DFT results

PbTe (P6$_{3}$/mmc), +2.4% (11$\bar{2}$0) biaxial strain / r2SCAN / strain-induced change in total energy: 8.555 meV/atom / half-trace of the in-plane stress tensor (compression negative): 1.616 GPa
K2GaNpCl6 (R3) / r2SCAN+rVV10 / magnetisation μ$_{0M}$: 0.15 T